DFT results

crystal  symmetry  functional  remark  result
LaAg2BiS4  P2/m  HSE06+SOC  -  undoped electrical conductivity over relaxation time at 600 K 0.00027 ×10¹⁸ per Ω m s; undoped electrical conductivity over relaxation time at 900 K 0.017 ×10¹⁸ per Ω m s
palladium tin sulfide PdSnS3  C2/m, No. 12  r2SCAN+SOC  The undoped crystal's own electrons and holes change the coefficient by 10 μV/K or more up to 10¹⁸ per cm³ at 900 K, and the second set's often at heavier doping and lower temperature too. Those values hang on the gap, and on giving electrons and holes the same relaxation time. r2SCAN usually makes a gap too narrow. HSE06 gives these bands a gap of 1.97 eV  relaxation-time-normalized electrical conductivity of the undoped crystal along its most conductive axis at 600 K 0.00012 ×10¹⁸ per Ω m s; relaxation-time-normalized electrical conductivity of the undoped crystal along its most conductive axis at 900 K 0.0095 ×10¹⁸ per Ω m s; undoped electrical conductivity normalised by relaxation time τ (second principal axis, 600 K) 0.00010 ×10¹⁸ per Ω m s; undoped electrical conductivity normalised by relaxation time τ (second principal axis, 900 K) 0.0072 ×10¹⁸ per Ω m s; σ/τ (no doping, third principal direction, T = 600 K) 4e-05 ×10¹⁸ per Ω m s; σ/τ (no doping, third principal direction, T = 900 K) 0.0029 ×10¹⁸ per Ω m s
Ge1 Se3 Si1  C2/m, No. 12  r2SCAN+SOC  The undoped crystal's own electrons and holes change the coefficient by 10 μV/K or more up to 10¹⁸ per cm³ at 900 K, and the second set's often at heavier doping and lower temperature too. Those values hang on the gap, and on giving electrons and holes the same relaxation time. r2SCAN usually makes a gap too narrow. HSE06 gives these bands a gap of 1.55 eV  relaxation-time-normalized electrical conductivity of the undoped crystal along its most conductive axis at 600 K 0.00052 ×10¹⁸ per Ω m s; relaxation-time-normalized electrical conductivity of the undoped crystal along its most conductive axis at 900 K 0.029 ×10¹⁸ per Ω m s; undoped electrical conductivity normalised by relaxation time τ (second principal axis, 600 K) 0.00012 ×10¹⁸ per Ω m s; undoped electrical conductivity normalised by relaxation time τ (second principal axis, 900 K) 0.0061 ×10¹⁸ per Ω m s; σ/τ (no doping, third principal direction, T = 600 K) 1.9e-05 ×10¹⁸ per Ω m s; σ/τ (no doping, third principal direction, T = 900 K) 0.0011 ×10¹⁸ per Ω m s
Al3 B1 C1  P6_3/mmc, No. 194  r2SCAN+SOC  The undoped crystal's own electrons and holes change the coefficient by 10 μV/K or more up to 10¹⁸ per cm³ at 600 K and up to 10¹⁹ at 900 K, and the second set's often at heavier doping and lower temperature too. Those values hang on the gap, and on giving electrons and holes the same relaxation time. r2SCAN usually makes a gap too narrow. HSE06 gives these bands a gap of 0.99 eV  intrinsic σ/τ along the a axis at 600 K 0.015 ×10¹⁸ per Ω m s; intrinsic σ/τ along the a axis at 900 K 0.26 ×10¹⁸ per Ω m s; undoped electrical conductivity over relaxation time along the c axis at 600 K 0.0049 ×10¹⁸ per Ω m s; undoped electrical conductivity over relaxation time along the c axis at 900 K 0.086 ×10¹⁸ per Ω m s
yttrium silver telluride YAgTe2  P-42_1m, No. 113  r2SCAN+SOC  The undoped crystal's own electrons and holes change the coefficient by 10 μV/K or more up to 10¹⁸ per cm³ at 900 K, and the second set's often at heavier doping and lower temperature too. Those values hang on the gap, and on giving electrons and holes the same relaxation time. r2SCAN usually makes a gap too narrow. HSE06 gives these bands a gap of 1.38 eV  undoped electrical conductivity over relaxation time at 600 K 0.00016 ×10¹⁸ per Ω m s; undoped electrical conductivity over relaxation time at 900 K 0.010 ×10¹⁸ per Ω m s
iron tantalum sulfide FeTa2S6  Cm, No. 8  r2SCAN+SOC  The undoped crystal's own electrons and holes change the coefficient by 10 μV/K or more up to 10¹⁸ per cm³ at 900 K, and the second set's often at heavier doping and lower temperature too. Those values hang on the gap, and on giving electrons and holes the same relaxation time. r2SCAN usually makes a gap too narrow  relaxation-time-normalized electrical conductivity of the undoped crystal along its most conductive axis at 600 K 0.00012 ×10¹⁸ per Ω m s; relaxation-time-normalized electrical conductivity of the undoped crystal along its most conductive axis at 900 K 0.011 ×10¹⁸ per Ω m s; undoped electrical conductivity normalised by relaxation time τ (second principal axis, 600 K) 0.00010 ×10¹⁸ per Ω m s; undoped electrical conductivity normalised by relaxation time τ (second principal axis, 900 K) 0.010 ×10¹⁸ per Ω m s; σ/τ (no doping, third principal direction, T = 600 K) 1.5e-05 ×10¹⁸ per Ω m s; σ/τ (no doping, third principal direction, T = 900 K) 0.0014 ×10¹⁸ per Ω m s
scandium aluminum carbide ScAl3C3  P6_3/mmc, No. 194  r2SCAN+SOC  The undoped crystal's own electrons and holes change the coefficient by 10 μV/K or more up to 10¹⁹ per cm³ at 600 K and up to 10²⁰ at 900 K, and the second set's often at heavier doping and lower temperature too. Those values, of which some even have their sign reversed, hang on the gap, and on giving electrons and holes the same relaxation time. r2SCAN usually makes a gap too narrow. HSE06 gives these bands a gap of 0.74 eV  undoped electrical conductivity over relaxation time at 300 K 0.0097 ×10¹⁸ per Ω m s; undoped electrical conductivity over relaxation time at 600 K 0.43 ×10¹⁸ per Ω m s; undoped electrical conductivity over relaxation time at 900 K 1.9 ×10¹⁸ per Ω m s
rhombohedral tetraboron carbide  -  r2SCAN+SOC  -  undoped electrical conductivity over relaxation time at 900 K 0.00050 ×10¹⁸ per Ω m s
CuPt-type In0.5Ga0.5P  -  HSE06+SOC  -  intrinsic σ/τ along the a axis at 900 K 0.00063 ×10¹⁸ per Ω m s; undoped electrical conductivity over relaxation time along the c axis at 900 K 0.00029 ×10¹⁸ per Ω m s
silver bismuth scandium sulfide Ag2BiScS4  P2/m, No. 10  HSE06+SOC  -  relaxation-time-normalized electrical conductivity of the undoped crystal along its most conductive axis at 600 K 0.00011 ×10¹⁸ per Ω m s; relaxation-time-normalized electrical conductivity of the undoped crystal along its most conductive axis at 900 K 0.0096 ×10¹⁸ per Ω m s; undoped electrical conductivity normalised by relaxation time τ (second principal axis, 600 K) 6.2e-05 ×10¹⁸ per Ω m s; undoped electrical conductivity normalised by relaxation time τ (second principal axis, 900 K) 0.0068 ×10¹⁸ per Ω m s; σ/τ (no doping, third principal direction, T = 600 K) 3.3e-05 ×10¹⁸ per Ω m s; σ/τ (no doping, third principal direction, T = 900 K) 0.0040 ×10¹⁸ per Ω m s
S1 Se2 Y2  Cmcm, No. 63  r2SCAN+SOC  The undoped crystal's own electrons and holes change the coefficient by 10 μV/K or more up to 10¹⁸ per cm³ at 900 K, and the second set's often at heavier doping and lower temperature too. Those values hang on the gap, and on giving electrons and holes the same relaxation time. r2SCAN usually makes a gap too narrow. HSE06 gives these bands a gap of 1.27 eV  intrinsic σ/τ along the a axis at 600 K 0.00062 ×10¹⁸ per Ω m s; intrinsic σ/τ along the a axis at 900 K 0.020 ×10¹⁸ per Ω m s; conductivity-to-relaxation-time ratio (undoped, b direction, 600 K) 0.00049 ×10¹⁸ per Ω m s; conductivity-to-relaxation-time ratio (undoped, b direction, 900 K) 0.016 ×10¹⁸ per Ω m s; undoped electrical conductivity over relaxation time along the c axis at 600 K 0.00081 ×10¹⁸ per Ω m s; undoped electrical conductivity over relaxation time along the c axis at 900 K 0.025 ×10¹⁸ per Ω m s
wurtzite-stannite Ag2HgSnSe4  -  r2SCAN+SOC  The undoped crystal's own electrons and holes change the coefficient by 10 μV/K or more up to 10¹⁹ per cm³ at 300 K, up to 10²⁰ at 600 K and up to 10²⁰ at 900 K, and the second set's often at heavier doping and lower temperature too. Those values, of which some even have their sign reversed, hang on the gap, and on giving electrons and holes the same relaxation time. r2SCAN usually makes a gap too narrow. HSE06 gives these bands a gap of 0.41 eV  intrinsic σ/τ along the a axis at 300 K 1.1 ×10¹⁸ per Ω m s; intrinsic σ/τ along the a axis at 600 K 2.3 ×10¹⁸ per Ω m s; intrinsic σ/τ along the a axis at 900 K 3.9 ×10¹⁸ per Ω m s; conductivity-to-relaxation-time ratio (undoped, b direction, 300 K) 0.41 ×10¹⁸ per Ω m s; conductivity-to-relaxation-time ratio (undoped, b direction, 600 K) 1.3 ×10¹⁸ per Ω m s; conductivity-to-relaxation-time ratio (undoped, b direction, 900 K) 2.5 ×10¹⁸ per Ω m s